## Au2Ga3Y3 [Cmcm, #63]
r2SCAN meta-GGA results
colour CIELAB (L*): 74
colour CIELAB (a*): 2
colour CIELAB (b*): 6
colour CIELAB (C*): 7

## HfMo6Ta [Amm2, #38]
r2SCAN meta-GGA results
colour CIELAB (L*): 82
colour CIELAB (a*): -1
colour CIELAB (b*): 1
colour CIELAB (C*): 2

## Ni2Ti3W [P4/mmm, #123]
r2SCAN meta-GGA results
colour CIELAB (L*): 78
colour CIELAB (a*): 3
colour CIELAB (b*): 0.00
colour CIELAB (C*): 3

## C2CoDy [Amm2, #38]
r2SCAN meta-GGA results
colour CIELAB (L*): 65
colour CIELAB (C*): 7

## FeMn2Ti [F-43m, #216]
r2SCAN meta-GGA results
colour CIELAB (L*): 82
colour CIELAB (a*): 0.00
colour CIELAB (b*): 1
colour CIELAB (C*): 1

## GeSiTi [C2/c, #15]
r2SCAN meta-GGA results
colour CIELAB (L*): 76
colour CIELAB (a*): 2
colour CIELAB (b*): 0.00
colour CIELAB (C*): 2

## AgAuLaPd [R3m, #160]
r2SCAN meta-GGA results
colour CIELAB (L*): 75
colour CIELAB (a*): 3
colour CIELAB (b*): 2
colour CIELAB (C*): 3

## AuCo2Hf5 [I4/mcm, #140]
r2SCAN meta-GGA results
colour CIELAB (L*): 79
colour CIELAB (a*): 2
colour CIELAB (b*): 5
colour CIELAB (C*): 5